Simulation summary

Mn2CoRhAs2 (Pm, #6) by r2SCAN → E_hull 23 meV per atom, cohesive energy E_c 4.13 eV per atom, density of states at the Fermi level 0.46 per eV per atom, band value of the electronic specific heat coefficient 6.48 mJ/(mol K²), density 8.25 g/cm^3